First-principles data

Calculations on FePd3Pt2 [P21/m] with r2SCAN yield an absolute value of the spin moment μ<sub>S</sub> at the Fe site (SOC included) of 3.46 Bohr magnetons, an absolute value of the spin moment μ<sub>S</sub> at the Pd site (SOC included) of 0.29 Bohr magnetons, an absolute value of the spin moment μ<sub>S</sub> at the Pt site (SOC included) of 0.30 Bohr magnetons and a total m<sub>s</sub> (with SOC) of 4.80 μB per formula unit.

Calculations on SrMnI<sub>4</sub> [C2/m, No. 12] with r2SCAN+U+rVV10 yield an absolute value of the spin moment μ<sub>S</sub> at the Mn site (SOC included) of 4.65 Bohr magnetons.

Calculations on CsInPu<sub>2</sub>Cl<sub>8</sub> [P2/m, No. 10] with r2SCAN+rVV10 yield an absolute value of the spin moment μ<sub>S</sub> at the Pu site (SOC included) of 4.50 Bohr magnetons.

With r2SCAN+U, we obtain for Sr2MnHfO6 [P4/mmm] an absolute value of the spin moment μ<sub>S</sub> at the Mn site (SOC included) of 2.57 Bohr magnetons.

Calculations on BaMn<sub>2</sub>Am<sub>2</sub>O<sub>7</sub> [I4/mmm, No. 139] with r2SCAN+U yield an absolute value of the spin moment μ<sub>S</sub> at the Mn site (SOC included) of 3.43 Bohr magnetons and an absolute value of the spin moment μ<sub>S</sub> at the Am site (SOC included) of 5.22 Bohr magnetons.

Calculations on Rb3YNp2S6 [C2/m] with r2SCAN+rVV10 yield an absolute value of the spin moment μ<sub>S</sub> at the Np site (SOC included) of 3.50 Bohr magnetons and a total m<sub>s</sub> (with SOC) of 7.74 μB per formula unit.

Calculations on Cs<sub>2</sub>TcI<sub>5</sub>Br [I4mm, No. 107] with r2SCAN+rVV10 yield an absolute value of the spin moment μ<sub>S</sub> at the Tc site (SOC included) of 2.22 Bohr magnetons.

With r2SCAN, we obtain for TiAu3Zn [C2/m] an absolute value of the spin moment μ<sub>S</sub> at the Ti site (SOC included) of 0.99 Bohr magnetons and a total m<sub>s</sub> (with SOC) of 1.31 μB per formula unit.

Calculations on YTiSb [P4/nmm] with r2SCAN yield an absolute value of the spin moment μ<sub>S</sub> at the Ti site (SOC included) of 0.91 Bohr magnetons.

Calculations on Ba<sub>3</sub>ZnPu<sub>2</sub>O<sub>9</sub> [P-3m1, No. 164] with r2SCAN yield an absolute value of the spin moment μ<sub>S</sub> at the Pu site (SOC included) of 2.57 Bohr magnetons.

Calculations on AcCoIrO<sub>6</sub> [P312, No. 149] with r2SCAN+U yield an absolute value of the spin moment μ<sub>S</sub> at the Ir site (SOC included) of 0.99 Bohr magnetons and an absolute value of the spin moment μ<sub>S</sub> at the O site (SOC included) of 0.17 Bohr magnetons.

Calculations on Ba2BiTcO6 [I4/m] with r2SCAN yield an absolute value of the spin moment μ<sub>S</sub> at the Tc site (SOC included) of 1.09 Bohr magnetons.

With r2SCAN, we obtain for MoCrPt<sub>14</sub> [P4/mmm, No. 123] an absolute value of the spin moment μ<sub>S</sub> at the Cr site (SOC included) of 3.02 Bohr magnetons.

Calculations on CoAuTe<sub>4</sub> [P2/m, No. 10] with r2SCAN+rVV10 yield an absolute value of the spin moment μ<sub>S</sub> at the Co site (SOC included) of 0.28 Bohr magnetons and a total m<sub>s</sub> (with SOC) of 0.16 μB per formula unit.

With r2SCAN+rVV10, we obtain for K<sub>2</sub>ReBrCl<sub>6</sub> [P1, No. 1] an absolute value of the spin moment μ<sub>S</sub> at the Re site (SOC included) of 1.37 Bohr magnetons and an absolute value of the spin moment μ<sub>S</sub> at the Br site (SOC included) of 0.26 Bohr magnetons.

Calculations on Pb<sub>3</sub>VCl<sub>8</sub> [C222, No. 21] with r2SCAN+U+rVV10 yield an absolute value of the spin moment μ<sub>S</sub> at the V site (SOC included) of 2.51 Bohr magnetons and a total m<sub>s</sub> (with SOC) of 2.99 μB per formula unit.

Calculations on ScFeIr [Imma, No. 74] with r2SCAN yield an absolute value of the spin moment μ<sub>S</sub> at the Sc site (SOC included) of 0.28 Bohr magnetons, an absolute value of the spin moment μ<sub>S</sub> at the Fe site (SOC included) of 2.80 Bohr magnetons, an absolute value of the spin moment μ<sub>S</sub> at the Ir site (SOC included) of 0.33 Bohr magnetons and a total m<sub>s</sub> (with SOC) of 2.57 μB per formula unit.

With r2SCAN+U, we obtain for TlMn<sub>3</sub>(CO<sub>3</sub>)<sub>4</sub> [R32, No. 155] an absolute value of the spin moment μ<sub>S</sub> at the Tl site (SOC included) of 0.20 Bohr magnetons, an absolute value of the spin moment μ<sub>S</sub> at the Mn site (SOC included) of 4.20 Bohr magnetons and a total m<sub>s</sub> (with SOC) of 14.00 μB per formula unit.

With r2SCAN+U+rVV10, we obtain for MnSb<sub>2</sub>H<sub>4</sub>F<sub>16</sub> [P-1, No. 2] an absolute value of the spin moment μ<sub>S</sub> at the Mn site (SOC included) of 4.27 Bohr magnetons and a total m<sub>s</sub> (with SOC) of 5.00 μB per formula unit.

With r2SCAN, we obtain for Ni<sub>5</sub>Rh<sub>5</sub>Pt<sub>2</sub> [C2/m, No. 12] an absolute value of the spin moment μ<sub>S</sub> at the Ni site (SOC included) of 0.97 Bohr magnetons, an absolute value of the spin moment μ<sub>S</sub> at the Rh site (SOC included) of 0.89 Bohr magnetons, an absolute value of the spin moment μ<sub>S</sub> at the Pt site (SOC included) of 0.39 Bohr magnetons and a total m<sub>s</sub> (with SOC) of 9.59 μB per formula unit.

Calculations on Cs<sub>2</sub>BaU<sub>2</sub>Se<sub>7</sub> [I4/mmm, No. 139] with r2SCAN+rVV10 yield an absolute value of the spin moment μ<sub>S</sub> at the U site (SOC included) of 1.17 Bohr magnetons.

Calculations on Pu<sub>2</sub>Br<sub>3</sub>F [C2/m, No. 12] with r2SCAN+rVV10 yield an absolute value of the spin moment μ<sub>S</sub> at the Pu site (SOC included) of 4.70 Bohr magnetons and a total m<sub>s</sub> (with SOC) of 11.73 μB per formula unit.

With r2SCAN+rVV10, we obtain for FrGdCdSe<sub>3</sub> [Cmcm, No. 63] an absolute value of the spin moment μ<sub>S</sub> at the Gd site (SOC included) of 6.96 Bohr magnetons.

With r2SCAN+U, we obtain for KPuO3 [Pm-3m] an absolute value of the spin moment μ<sub>S</sub> at the Pu site (SOC included) of 2.58 Bohr magnetons.

Calculations on FeSnF<sub>6</sub> [P-1, No. 2] with r2SCAN+U yield an absolute value of the spin moment μ<sub>S</sub> at the Fe site (SOC included) of 3.49 Bohr magnetons.

With r2SCAN, we obtain for Sr<sub>4</sub>CuZnW<sub>2</sub>O<sub>12</sub> [P4/m, No. 83] an absolute value of the spin moment μ<sub>S</sub> at the Cu site (SOC included) of 0.71 Bohr magnetons.

Calculations on La2AcPuO8 [P2/m] with r2SCAN+U yield an absolute value of the spin moment μ<sub>S</sub> at the Pu site (SOC included) of 1.12 Bohr magnetons and a total m<sub>s</sub> (with SOC) of 0.95 μB per formula unit.

With r2SCAN, we obtain for W<sub>3</sub>CrP<sub>8</sub> [Cm, No. 8] an absolute value of the spin moment μ<sub>S</sub> at the Cr site (SOC included) of 1.68 Bohr magnetons.

With r2SCAN+rVV10, we obtain for LiBaPuTe<sub>3</sub> [Cmcm, No. 63] an absolute value of the spin moment μ<sub>S</sub> at the Pu site (SOC included) of 4.77 Bohr magnetons.

With r2SCAN, we obtain for Ni<sub>6</sub>RuPt<sub>5</sub> [Immm, No. 71] an absolute value of the spin moment μ<sub>S</sub> at the Ni site (SOC included) of 0.91 Bohr magnetons, an absolute value of the spin moment μ<sub>S</sub> at the Ru site (SOC included) of 1.58 Bohr magnetons, an absolute value of the spin moment μ<sub>S</sub> at the Pt site (SOC included) of 0.36 Bohr magnetons and a total m<sub>s</sub> (with SOC) of 8.47 μB per formula unit.

With r2SCAN+rVV10, we obtain for RbInPaCl<sub>6</sub> [P-31c, No. 163] an absolute value of the spin moment μ<sub>S</sub> at the Pa site (SOC included) of 0.86 Bohr magnetons and a total m<sub>s</sub> (with SOC) of 0.93 μB per formula unit.

Calculations on Cr<sub>2</sub>VTe<sub>4</sub> [C2/m, No. 12] with r2SCAN yield an absolute value of the spin moment μ<sub>S</sub> at the Cr site (SOC included) of 3.33 Bohr magnetons, an absolute value of the spin moment μ<sub>S</sub> at the V site (SOC included) of 2.46 Bohr magnetons, an absolute value of the spin moment μ<sub>S</sub> at the Te site (SOC included) of 0.18 Bohr magnetons and a total m<sub>s</sub> (with SOC) of 9.05 μB per formula unit.